DFT results

Ba2GeSe4 (No. 11), conduction electrons
functional: r²SCAN+SOC
maximum S²σ/τ at 300 K: 5.6 ×10¹⁰ W/(m K² s)
maximum S²σ/τ at 600 K: 13 ×10¹⁰ W/(m K² s)
maximum S²σ/τ at 900 K: 18 ×10¹⁰ W/(m K² s)